Calculated properties

[r2SCAN] cubic ScCo2Al in #225: average QTAIM charge of Sc = 1.45 e, average QTAIM charge of Co = -1.43 e, average QTAIM charge of Al = 1.41 e
[r2SCAN+rVV10] triclinic KHSe3 in #2: average QTAIM charge of K = 0.81 e, average QTAIM charge of H = -0.08 e, average QTAIM charge of Se = -0.24 e
[r2SCAN] monoclinic TlPm(SO4)2 in #12: average QTAIM charge of Tl = 0.90 e, average QTAIM charge of Pm = 2.39 e, average QTAIM charge of S = 4.10 e, average QTAIM charge of O = -1.44 e
[r2SCAN+rVV10] PtPTe in Pbcn: average QTAIM charge of Pt = -0.30 e, average QTAIM charge of P = 0.09 e, average QTAIM charge of Te = 0.21 e
[r2SCAN] hexagonal NiPd5 in #189: average QTAIM charge of Ni = 0.44 e, average QTAIM charge of Pd = -0.09 e
[r2SCAN] monoclinic LiPb2RhO6 in #14: average QTAIM charge of Li = 0.91 e, average QTAIM charge of Pb = 1.94 e, average QTAIM charge of Rh = 1.54 e, average QTAIM charge of O = -1.05 e
[r2SCAN+U] Sr2FeF7 in P21/c: average QTAIM charge of Sr = 1.74 e, average QTAIM charge of Fe = 2.14 e, average QTAIM charge of F = -0.80 e
[r2SCAN] FeRu4Ga3 in I4/mmm: average QTAIM charge of Fe = 0.60 e, average QTAIM charge of Ru = -0.54 e, average QTAIM charge of Ga = 0.52 e